DFT results

Zr$_3$PtAl$_3$ (Cmcm)
functional: r²SCAN
states at Fermi level with spin-orbit coupling: 0.54 per eV per atom
cohesive energy with spin-orbit coupling: 5.38 eV/atom

HfMnPd$_{14}$ (P4/mmm)
functional: r²SCAN
states at Fermi level with spin-orbit coupling: 0.86 per eV per atom